Calculated properties

ZnTiO3 [Pna21]; r²SCAN; volume of the unit cell (20 atoms) 199.7 Å³; volume per atom 9.985 Å³
RuB2 [Pmmn]; optB88-vdW; volume of the unit cell (6 atoms) 54.87 Å³
Cd$_2$Mg$_2$Te$_3$Se [C2, no. 5]; MACE-MPA-0 (machine-learned potential); volume of the unit cell (16 atoms) 539.0 Å³
Cu$_9$Mg$_2$Y [P6$_3$/mmc, no. 194]; r²SCAN; volume of the unit cell (Z = 2) 342.0 Å³
Sc$_4$In$_2$YLaTe$_4$ [I4mm, no. 107]; PET-OMAD-S (machine-learned potential); volume of the unit cell (Z = 2) 627.3 Å³; volume per atom 26.14 Å³
W$_2$NaO$_6$ [Cmcm, no. 63]; r²SCAN; volume of the unit cell (Z = 4) 450.7 Å³
Zn$_4$TeSe$_2$S [R3m, no. 160]; HSE06; volume of the unit cell (hexagonal axes, 24 atoms) 569.8 Å³; volume per atom 23.74 Å³
Al$_4$Pd$_5$Mg [P4/mmm, no. 123]; PET-MAD-S 1.6 (machine-learned potential); volume of the unit cell 145.7 Å³; number of atoms in the cell 10
Li2LuS4Y [I-4m2, #119]; SCAN+rVV10; volume of the unit cell (Z = 2) 313.5 Å³
Ta8Nb2CrMo [I4/mmm]; SevenNet-0 (machine-learned potential); volume of the unit cell (Z = 2) 421.7 Å³; volume per atom 17.57 Å³
Th2IrBr2 [R-3m]; r2SCAN+rVV10; volume of the unit cell (hexagonal axes, 15 atoms) 455.4 Å³
W$_2$VS$_6$ [Cm, no. 8]; rev-vdW-DF2; volume of the unit cell 314.3 Å³; number of formula units Z 2
Sn(SO4)2 [P-3]; HSE06; volume of the unit cell (11 atoms) 164.1 Å³
Bi$_2$GeSe$_5$ [Cmc2$_1$, no. 36]; r2SCAN+rVV10; volume of the unit cell 977.6 Å³; number of atoms in the cell 32
MoTe$_3$O$_9$ [P31c, no. 159]; r2SCAN+rVV10; volume of the unit cell (Z = 4) 718.6 Å³; volume per atom 13.82 Å³
Ba10MgCd [I4/mmm]; r²SCAN; volume of the unit cell 1385 Å³; number of formula units Z 2; volume per atom 57.72 Å³